formula & method & remark & conventional cell volume (Z = 2) [Å³] & volume per atom [Å³] \\
\hline
tetragonal rutile vanadium dioxide & SevenNet-0 (machine-learned potential) & doubtful: it relaxed to a cell whose proportions differ from the given one's by over 8% & 61.88 & 10.31 \\